SrCu2P2 in P4/nmm by DFT-r2SCAN -> DOS at E$_F$ 0.34 per eV per atom
indium gallium aluminum selenide In$_2$GaAlSe$_4$ in No. 5 by DFT-PBEsol -> minimum optical phonon frequency ω$_{min}$ at the Γ point (imaginary modes negative) 29.98 cm-1, ε$_∞$ (isotropic average) 11.23, static refractive index n(0) averaged over directions 3.351
NbFeCoIr intermetallic in No. 47 by DFT-r2SCAN -> modulus of elasticity in shear 99.1 GPa, Young's modulus (Y) 259 GPa, Poisson's ratio 0.30, crystallographic density D$_x$ 12.3 g/cm³, bulk modulus 213 GPa, Ranganathan–Ostoja-Starzewski anisotropy index 0.94
InMg$_2$PN$_4$ in No. 31, carbon at the nitrogen position, site 2a at 0 0.39 0.08, in equilibrium with the phases into which the crystal would decompose by r2SCAN with HSE06 band edges -> formation energy in the +1 charge state with the Fermi level at the valence band maximum 2.81 eV, formation energy in the 0 charge state with the Fermi level at the valence band maximum 3.55 eV, formation energy in the -1 charge state with the Fermi level at the valence band maximum 5.54 eV
indium vanadium oxide In$_2$V$_2$O$_7$ in No. 227, (110) surface by DFT-r2SCAN -> surface energy per unit area 1.0 J m⁻²
Sr$_4$LiB$_3$N$_6$ in No. 229 by r2SCAN shifted to the HSE06 gap -> energy at which direct absorption first reaches 10 per micrometre 4.73 eV, absorption coefficient at 589 nm from direct transitions 0.00 per μm, maximum theoretical PV efficiency for a 0.5-micrometer-thick absorber (direct absorption only) 0.0 %
yttrium zinc titanium oxide Y$_2$ZnTiO$_6$ in No. 146 by DFT-r2SCAN -> valence-band hole effective mass within the ab plane 3.6 mₑ, c-axis hole effective mass 2.8 mₑ
Pb$_2$Ge$_2$PAs$_3$ in No. 5, on the lattice of Cd2Ge2PAs3 by DFT-r2SCAN (remark: without LO-TO splitting) -> ω$_{max}$(Γ) 393 cm-1
LiB$_5$O$_9$H$_2$ in No. 14 by DFT-r2SCAN -> Pugh's ductility index (B/G) 1.82, longitudinal wave speed c$_L$ 5.06 km/s, shear sound velocity 2.85 km/s, average sound velocity 3.17 km/s, θ$_D$ 439 K, κ$_{ph}$,min 1.3 W/(m K)
potassium chloride KCl$_2$ in No. 12 by r2SCAN+rVV10 -> mean atomic volume 31 Å^3/atom
LaYGa6 in P4/mmm by DFT-r2SCAN -> plasma energy ħω_p 6.21 eV, RMS Fermi velocity 8.02 ×10⁵ m/s, resistivity–mean free path product (ρλ) 11.1 ×10⁻¹⁶ Ω m², min. plasma freq. 6.17 eV, max. plasma freq. 6.28 eV, resistivity–mean free path product along the best axis 10.9 ×10⁻¹⁶ Ω m²
CoBaTeO$_6$ in No. 149 by r2SCAN+U -> mean atomic volume 14 Å^3/atom